hexagonal Y8Ru in #189 / r²SCAN / volume dependence of the magnetic moment, ∂ln m/∂ln V 2.82 / bulk modulus (K) 43.2 GPa
La2YCoSn in P4/mmm / r²SCAN / shear modulus μ 36.4 GPa / Young's modulus of elasticity 90.4 GPa / Poisson's ratio 0.24 / ρ 6.39 g/cc / bulk modulus (K) 57.9 GPa / universal anisotropy factor AU 0.05